Simulation summary

Hf₃HgB₄ (Pmmm); r2SCAN; phonon-limited resistivity at 300 K along the best direction: 16.15 μΩ cm; ratio of the highest to the lowest resistivity by direction: 1.35; phonon-limited resistivity at 77 K by Ziman's formula in r2SCAN: 2.17 μΩ cm; rise of the phonon-limited resistivity with temperature at 300 K in r2SCAN: 0.46 % per K; Drude lifetime of the electrons at 300 K in r2SCAN: 32.5 fs; plasma energy in r2SCAN: 2.85 eV
D023-ZrGa₃ (I4/mmm); PBEsol; phonon-limited resistivity at 300 K along the best direction: 9.71 μΩ cm; ratio of the highest to the lowest resistivity by direction: 2.48; phonon-limited resistivity at 77 K by Ziman's formula: 1.87 μΩ cm; rise of the phonon-limited resistivity with temperature at 300 K: 0.362 % per K; Drude lifetime of the electrons at 300 K: 17.0 fs; plasma energy in PBEsol: 4.87 eV